MnPdGe2 [P21] by r2SCAN => density 8.43 g/cm3, ΔE vs. competing phases 147 meV per atom, cohesive energy per atom 3.93 eV/atom, DOS at EF 0.42 per eV per atom
Co2ZnB [C2/m, monoclinic] by r²SCAN+rVV10 => density 8.22 g/cm3, ΔE vs. competing phases 43 meV per atom, cohesive energy per atom 4.63 eV/atom, DOS at EF 0.54 per eV per atom
layered perovskite strontium orthotitanate, spin-paired calculation by r2SCAN => density 5.01 g/cm3, cohesive energy per atom 6.15 eV/atom [experiment: Sr2TiO4 (I4/mmm): density = 4.7 g/cm³]
LiSi2N3 [Cmc21] by r2SCAN => density 3.00 g/cm3, ΔE vs. competing phases -108 meV per atom, cohesive energy per atom 5.54 eV/atom